We ran HSE06 hybrid DFT on a vacancy on the Ga sublattice in hexagonal La<sub>3</sub>ZnGaSe<sub>7</sub> [P6<sub>3</sub>, #173] and found that its transition level above valence band (-1/-3) is 1.21 eV and its transition level below conduction band (-1/-3) is 1.25 eV.
We ran PBE0 on Mg on the Si site in β-silicon nitride and found that its transition level above valence band (0/-1) is 0.91 eV and its transition level above valence band (-1/-2) is 1.79 eV.
When a vacancy on the Tl sublattice in monoclinic Tl<sub>2</sub>HfSe<sub>3</sub> [P2<sub>1</sub>/m, #11] (crystallographic site 2e, x/a = 0.06, y/b = 0.25, z/c = 0.16) is calculated with r2SCAN+rVV10 with HSE06 band edges, the transition level above valence band (0/-1) is 0.01 eV.
We ran r2SCAN with HSE06 band edges on a S-on-Si antisite in tetragonal ordered Ge<sub>0.5</sub>Si<sub>0.5</sub>S<sub>2</sub> [I-4, #82] and found that its transition level above valence band (-1/-2) is 2.47 eV and its transition level below conduction band (-1/-2) is 1.11 eV.
When a Sn self-interstitial in rhombohedral Sn<sub>3</sub>TeSe<sub>8</sub> [R-3m, #166] is calculated with HSE06 hybrid DFT (remark: further charges may be stable), the transition level above valence band (+2/+1) is 0.26 eV, the transition level below conduction band (+2/+1) is 0.05 eV, the transition level above valence band (+1/0) is 0.29 eV and the transition level below conduction band (+1/0) is 0.01 eV.
We ran DD-RSH-CAM on F on the Se site in wurtzite beryllium selenide [P6<sub>3</sub>mc, #186] and found that its transition level above valence band (+1/0) is 3.14 eV, its transition level below conduction band (+1/0) is 1.43 eV, its transition level above valence band (0/-1) is 3.16 eV and its transition level below conduction band (0/-1) is 1.41 eV.
We ran HSE06 hybrid DFT on Se on Zn's site in ZnGa2Se4 [P-42m] and found that its transition level above valence band (-1/-2) is 1.97 eV and its transition level below conduction band (-1/-2) is 0.20 eV.
We ran HSE06 hybrid DFT on a vacancy of O next to interstitial H in HfSiO4 [I41/amd] and found that its transition level above valence band (-1/-2) is 6.03 eV, its transition level below conduction band (-1/-2) is 1.21 eV, its transition level above valence band (-2/-3) is 6.52 eV and its transition level below conduction band (-2/-3) is 0.72 eV.
We ran HSE06 hybrid DFT on F on O's site in Ge(TeO3)2 [P21/c] (site 4e at 0.27 0.71 0.59) and found that its transition level above valence band (+1/0) is 3.28 eV, its transition level below conduction band (+1/0) is 2.10 eV, its transition level above valence band (0/-1) is 4.07 eV and its transition level below conduction band (0/-1) is 1.31 eV.
We ran DD-RSH-CAM on a Si-on-P antisite in monoclinic KSi<sub>2</sub>P<sub>3</sub> [C2/c, #15] (8f (0.13, 0.19, 0.32)) and found that its transition level above valence band (+1/0) is 0.45 eV, its transition level below conduction band (+1/0) is 1.45 eV, its transition level above valence band (0/-1) is 1.16 eV and its transition level below conduction band (0/-1) is 0.74 eV.
When Si on the Al site in rhombohedral perovskite BiAlO<sub>3</sub> is calculated with DD-RSH-CAM, the transition level above valence band (+1/0) is 4.69 eV and the transition level below conduction band (+1/0) is 0.00 eV.
When Cd vacancy in CdZn4Te4S [Imm2] is calculated with DD-RSH-CAM, the transition level above valence band (-1/-2) is 0.78 eV and the transition level below conduction band (-1/-2) is 1.65 eV.